When a (110) slab of CoFe (space group Pm-3m, cubic) (7.9-Å-thick slab) is calculated with PBEsol+DMFT, the largest screened d-shell local moment in the paramagnetic phase is 2.612 Bohr magnetons and the instantaneous d-shell moment (maximum over sites) is 2.804 Bohr magnetons.
When HgSnS (space group P3m1, trigonal) is calculated with r2SCAN+rVV10 and r2SCAN, the elastic modulus c11 is 43.9 GPa, the elastic modulus c12 is 15.2 GPa, the elastic modulus c13 is 15.9 GPa, the elastic modulus c33 is 19.5 GPa, the elastic modulus c44 is 2.9 GPa and the elastic modulus c14 is -3.6 GPa.